C16H18N2O3S (space group P-1)
functional: r2SCAN+rVV10 shifted to the HSE06 gap
onset of direct absorption at 1 per μm: 3.50 eV
calculated onset above band gap: 0.03 eV
onset of direct absorption at 10 per μm: 3.69 eV
direct absorption at 589 nm: 0.00 per μm
efficiency of an ideal solar cell 0.5 μm thick by direct absorption: 1.2 %

Hg3Cs4Cl10 (space group I4/mmm)
functional: r2SCAN + SOC
valence spin splitting: 0.00 meV
valence spin splitting coefficient α: 0.00 eV Å
conduction spin splitting: 0.00 meV
conduction spin splitting coefficient α: 0.00 eV Å

Mo2CrInO6 (space group R3)
functional: r2SCAN+U
largest atomic moment: 2.45 μB
magnetisation: 0.30 T
lead of parallel spins over the best other order: -115 meV per magnetic atom

Zn2MoO7Te (space group P21), substitutional N impurity at the O site, site 2a at 0.5 0.11 0.73
functional: HSE06
transition level above valence band (+3/+2): 1.18 eV
transition level below conduction band (+3/+2): 3.62 eV
transition level above valence band (0/-1): 1.66 eV
transition level below conduction band (0/-1): 3.14 eV

amorphous Si0.8Er0.2O1.9/GaN gate stack
functional: r2SCAN with hybrid band edges
remark: a learned potential made the glass; 4f levels left out
hole barrier: 1.682 eV

VTaF6 (space group R-3m)
functional: r2SCAN+U
energy of formation: -3.17 eV per atom

Rb2Sc2As2O (space group I4/mmm)
functional: HSE06
calculated band gap: 0.73 eV

Sn0.743Pb0.257Te (space group Fm-3m), randomly mixed alloy
functional: r2SCAN+rVV10
energy of formation: -0.33 eV per atom